Q: What does r2SCAN give for Ca$_{6}$ZnGa intermetallic (I4/mmm)?
A: The reflectance at a wavelength of 450 nm is 47 %, the reflectance at a wavelength of 550 nm is 68 %, the reflectance at a wavelength of 633 nm is 76 % and the reflectance at a wavelength of 650 nm is 76 %.

Q: What does r2SCAN give for the lanthanum platinum oxide La$_{2}$Pt$_{2}$O$_{7}$ (Fd$\bar{3}$m)?
A: The average volume per atom is 13.3 Å³/atom.

Task: estimate the r2SCAN+rVV10 with HSE06 band edges result for a Ge atom occupying an As lattice site (Ge$_{As}$) in SbAsSe$_{3}$ (Pnma) (in the growth that favours it most).
Answer: formation energy E$_{f}$ of the defect with charge -1 for a Fermi level at the top of the valence band 0.91 eV

Task: estimate the HSE06 result for Sr$_{4}$GeSi$_{3}$O$_{8}$(OH)$_{8}$ (P1).
Answer: min[E$_{CB2}$(k) − E$_{CB1}$(k)] for k near the CBM (HSE06, up to 5 eV) 1.91 eV

Q: What does r2SCAN give for AgAlSeTe (I212121)?
A: The ΔE$_{f}$ is -0.58 eV per atom.

Task: estimate the r2SCAN result for CaRh$_{6}$Ge$_{3}$Sb (P$\bar{6}$m2).
Answer: ⟨q$_{Bader}$⟩(Ca) 1.42 e, ⟨q$_{Bader}$⟩(Rh) -0.47 e, ⟨q$_{Bader}$⟩(Ge) 0.24 e and ⟨q$_{Bader}$⟩(Sb) 0.68 e

Task: estimate the HSE06 result for a random solid solution of Ba$_{2}$Mg$_{0.25}$Zn$_{0.75}$TeO$_{6}$ (Fm$\bar{3}$m).
Answer: calculated E$_{gap}$ with SO coupling 2.90 eV and calculated band-gap bowing 0.28 eV

Q: What does r2SCAN give for La$_{4}$Cu$_{3}$O$_{4}$S$_{4}$ (I$\bar{4}$2m)?
A: The interband contribution to ε$_{2}$ at 0.5 eV is 0.14, the interband contribution to ε$_{2}$ at 0.75 eV is 0.04, the interband contribution to ε$_{2}$ at 1 eV is 0.29, the interband contribution to ε$_{2}$ at 1.25 eV is 0.39, the interband contribution to ε$_{2}$ at 1.5 eV is 0.48 and the interband contribution to ε$_{2}$ at 2 eV is 0.98.

Task: estimate the r2SCAN result for a vacancy on the O site (V$_{O}$) in a-La$_{20}$Al$_{20}$O$_{60}$ (mean over sites, Fermi level at the valence band's top, against O2 molecules) (remark: the same calculation in HSE06 failed its lab check; a learned potential made the glass).
Answer: ΔE$_{f}$ (charge state +2) 0.66 eV, ΔE$_{f}$ (charge state +1) 3.47 eV, ΔE$_{f}$ (charge state 0) 6.32 eV, ΔE$_{f}$ (charge state -1) 10.25 eV and ΔE$_{f}$ (charge state -2) 14.42 eV

Q: What does r2SCAN give for the (111) surface of Pt4Si (P4/nmm)?
A: The surface energy σ is 1.74 J/m^2.

Q: What does PBEsol+DMFT give for TiNi$_{4}$Cu intermetallic (F$\bar{4}$3m)?
A: The maximum long-time d-shell magnetic moment in the paramagnetic phase is 0.092 Bohr magnetons and the max. d-shell μ$_{inst}$ is 1.625 Bohr magnetons.

Task: estimate the TASK result for PdSiS3 (C2/m) (-1.5% uniaxial strain along [010]).
Answer: calculated energy gap 1.56 eV

Task: estimate the r2SCAN result for MnFe$_{4}$Co$_{4}$Ni intermetallic (P4mm) (+3% uniaxial strain along [110]).
Answer: DOS near E$_{F}$ (about ±0.2 eV) 0.864 states/eV per atom, spin polarisation near the Fermi level -60.08 % and largest on-site spin moment 3.145 Bohr magnetons

Task: estimate the r2SCAN result for the gallium ruthenium oxide GaRuO$_{4}$ (P2$_{1}$/c) (at 600 K).
Answer: lattice thermal conductivity along the a axis within a single 100 nm grain 5.9 W/(m K), intragrain lattice thermal conductivity along b for a grain size of 100 nm 5.4 W/(m K) and c-axis lattice thermal conductivity of a single 100 nm grain 5.9 W/(m K)

Task: estimate the r2SCAN result for GdMg$_{2}$Ag intermetallic (Fm$\bar{3}$m).
Answer: absorption cross section per unit volume of a small sphere in water from 400 to 700 nm 20 μm²/μm³ and absorption cross section per unit volume of a small sphere in water from 700 to 1350 nm 7.7 μm²/μm³

Q: What does LDA give for Nb2Ni (Fmmm) (Fmm2 order)?
A: The DOS near E$_{F}$ (about ±0.4 eV) is 0.878 states/eV per atom.